Calculated properties

PET-OMat-S (machine-learned potential) run on tetragonal Pt₅Ni₄Ti (P4/mmm, tetragonal) finished: elastic stiffness coefficient c44 = 108.4 GPa, Poisson's ratio (Hill) = 0.328, longitudinal sound speed in the polycrystalline material = 4.516 km s⁻¹, polycrystalline shear wave velocity = 2.286 km s⁻¹, θD from elastic constants = 318.6 K
MACE-MPA-0 (machine-learned potential) run on trigonal Cd₂BeSe₂Te (P3m1, trigonal) finished: elastic stiffness coefficient c44 = 14.71 GPa, Poisson's ratio (Hill) = 0.330, longitudinal sound speed in the polycrystalline material = 3.751 km s⁻¹, polycrystalline shear wave velocity = 1.889 km s⁻¹, θD from elastic constants = 209.2 K
PET-MAD-S 1.6 (machine-learned potential) run on Hf6N6TeS2 (P-31m) finished: elastic stiffness coefficient c44 = 87.87 GPa, Poisson's ratio (Hill) = 0.287, longitudinal sound speed in the polycrystalline material = 5.180 km s⁻¹, polycrystalline shear wave velocity = 2.832 km s⁻¹, θD from elastic constants = 381.2 K
PET-OMAD-S (machine-learned potential) run on trigonal Nb₆CN₂ (P312, trigonal) finished: elastic stiffness coefficient c44 = 118.2 GPa, Poisson's ratio (Hill) = 0.305, longitudinal sound speed in the polycrystalline material = 6.633 km s⁻¹, polycrystalline shear wave velocity = 3.516 km s⁻¹, θD from elastic constants = 492.9 K
PET-OMat-S (machine-learned potential) run on Zr8FeCoZn2 (I4/mmm) finished: elastic stiffness coefficient c44 = 31.22 GPa, Poisson's ratio (Hill) = 0.356, longitudinal sound speed in the polycrystalline material = 4.554 km s⁻¹, polycrystalline shear wave velocity = 2.155 km s⁻¹, θD from elastic constants = 268.7 K
PET-OMAD-S (machine-learned potential) run on Hg4CdS5 (I-4m2) finished: elastic stiffness coefficient c44 = 23.29 GPa, Poisson's ratio (Hill) = 0.386, longitudinal sound speed in the polycrystalline material = 3.327 km s⁻¹, polycrystalline shear wave velocity = 1.434 km s⁻¹, θD from elastic constants = 164.5 K
BLYP run on cubic Hg₃PbS₄ (P4̄3m, cubic) finished: elastic stiffness coefficient c44 = 9.49 GPa, Poisson's ratio (Hill) = 0.395, longitudinal sound speed in the polycrystalline material = 2.778 km s⁻¹, polycrystalline shear wave velocity = 1.157 km s⁻¹, θD from elastic constants = 123.8 K
MACE-MPA-0 (machine-learned potential) run on Ca2In2O5 (I-42m) finished: elastic stiffness coefficient c44 = 23.23 GPa, Poisson's ratio (Hill) = 0.376, longitudinal sound speed in the polycrystalline material = 5.241 km s⁻¹, polycrystalline shear wave velocity = 2.337 km s⁻¹, θD from elastic constants = 316.2 K
EAM (force field) run on MgTiNi (P4/nmm) finished: elastic stiffness coefficient c44 = 46.89 GPa, Poisson's ratio (Hill) = 0.347, longitudinal sound speed in the polycrystalline material = 4.942 km s⁻¹, polycrystalline shear wave velocity = 2.391 km s⁻¹, θD from elastic constants = 308.3 K
PET-OMat-S (machine-learned potential) run on hexagonal Pb₂NiPdLa₂ (P6̄m2, hexagonal) finished: elastic stiffness coefficient c44 = 29.86 GPa, Poisson's ratio (Hill) = 0.357, longitudinal sound speed in the polycrystalline material = 3.148 km s⁻¹, polycrystalline shear wave velocity = 1.483 km s⁻¹, θD from elastic constants = 169.3 K
PET-OMAD-S+D3(BJ) (machine-learned potential) run on trigonal Hf₃TeS₅ (P31m, trigonal) finished: elastic stiffness coefficient c44 = 19.53 GPa, Poisson's ratio (Hill) = 0.204